Computed values

r2SCAN meta-GGA run on Ho5Ir2O12 (C2/m, No. 12) (remark: 4f levels left out) finished: computed band gap = 0.0 eV